Calculations on BaAgPuSe₃ (space group Cmcm) with r2SCAN+rVV10 yield a number of electrons in occupied 4d states per Ag atom of 9.7, a mean energy of the filled silver 4d states measured from the valence band edge of -4.77 eV, a number of electrons in occupied 5p states per Ba atom of 6.0, a mean energy of the filled barium 5p states measured from the valence band edge of -13.67 eV, a number of electrons in occupied 6d states per Pu atom of 2.2 and a number of electrons in occupied 5f states per Pu atom of 5.4. Calculations on Sc3NiRh (space group P21/m) with r2SCAN meta-GGA yield a Vzz(Ni) of -3.78 ×10²¹ V/m², an asymmetry parameter η of the Ni EFG tensor of 0.35, an unsigned quadrupole coupling constant (QCC) of Ni of 14.8 MHz, a maximum nickel nuclear quadrupole resonance (NQR) frequency of 7.55 MHz, a Vzz(Rh) of -10.5 ×10²¹ V/m² and an asymmetry parameter η of the Rh EFG tensor of 0.23.